DFT results

When LaPt2GaSi (P4/nmm) is calculated with r2SCAN, the density is 11.05 g/cm³, the energy above competing phases is -16 meV/atom, the cohesive energy is 5.71 eV/atom and the states at Fermi level is 0.52 per eV per atom. We ran r2SCAN on Ag2CdO4 (I4_1/amd) (for T = 300 K) and found that its lattice thermal conductivity (a) is 18 W/(m K), its lattice thermal conductivity (b) is 18 W/(m K) and its lattice thermal conductivity (c) is 2.5 W/(m K).